Computed values

intermetallic Zr2Co2Pb in P4/mbm by DFT-r2SCAN -> maximum local moment m_max 1.49 Bohr magnetons, μ_0M_s 0.00 T, unsigned degree of spin polarisation at E_F 0.00 %, energy of the lowest non-ferromagnetic order relative to the ferromagnetic state -64 meV per magnetic atom